Task: estimate the r2SCAN meta-GGA result for Zn3WN4 [I-42m].
Answer: conventional cell volume 195.1 Å³, number of atoms in the cell 16 and volume per atom 12.20 Å³

Q: What does r2SCAN meta-GGA give for LaLu2BiO6 [P2_1/m]?
A: The conventional cell volume is 291.0 Å³ and the number of atoms in the cell is 20.

Task: estimate the r2SCAN+rVV10 result for RhNb2O7 [C222_1].
Answer: conventional cell volume 455.6 Å³, number of atoms in the cell 40 and volume per atom 11.39 Å³

Task: estimate the r2SCAN meta-GGA result for SnSi5 [P-3m1].
Answer: conventional cell volume 1550 Å³, number of atoms in the cell 72 and volume per atom 21.53 Å³

Q: What does DFT-LDA give for TiRh5 [Cmmm]?
A: The conventional cell volume (Z = 2) is 161.1 Å³.

Task: estimate the MACE-MPA-0 (machine-learned potential) result for Nb10W [C2/m].
Answer: conventional cell volume (22 atoms) 396.7 Å³

Task: estimate the PET-OMat-S (machine-learned potential) result for geversite (platinum diantimonide).
Answer: conventional cell volume 280.8 Å³, number of atoms in the cell 12 and volume per atom 23.40 Å³

Q: What does SevenNet-0 (machine-learned potential) give for CdZnSSe [Pmm2]?
A: The conventional cell volume is 99.17 Å³, the number of formula units Z is 1 and the volume per atom is 24.79 Å³.

Task: estimate the r2SCAN meta-GGA result for NbS [P4/nmm].
Answer: conventional cell volume 63.64 Å³ and number of formula units Z 2

Task: estimate the GFN1-xTB (tight binding) result for AgCl [Pm-3m].
Answer: conventional cell volume 37.98 Å³ and number of atoms in the cell 2

Task: estimate the DFT (PBEsol) result for RhPtNi2 [P4mm].
Answer: conventional cell volume (4 atoms) 49.64 Å³ and volume per atom 12.41 Å³

Q: What does r2SCAN meta-GGA give for LaIrZn [Pnma]?
A: The conventional cell volume (Z = 4) is 248.3 Å³.

Task: estimate the r2SCAN+rVV10 result for HgRu15C64O64 [C2/m].
Answer: conventional cell volume 4481 Å³ and number of atoms in the cell 288

Task: estimate the HSE12 result for VS [Pnma].
Answer: conventional cell volume (Z = 4) 106.6 Å³ and volume per atom 13.33 Å³

Task: estimate the PET-OMAD-S (machine-learned potential) result for CuPt3Cd8 [Pm-3m].
Answer: conventional cell volume (12 atoms) 249.6 Å³

Task: estimate the DFT (PBEsol) result for Sn2CGe [P3m1].
Answer: conventional cell volume 260.5 Å³ and number of atoms in the cell 12